SOGGA11 run on ScAlF6 (Fm-3m) finished: computed Eg = 6.00 eV
r²SCAN run on Rh3Ir2Cu (#123) finished: volume-specific absorption cross-section σ_abs/V of a small sphere in H₂O (400–700 nm) = 7.7 μm²/μm³, volume-specific absorption cross-section σ_abs/V of a small sphere in H₂O (700–1350 nm) = 1.8 μm²/μm³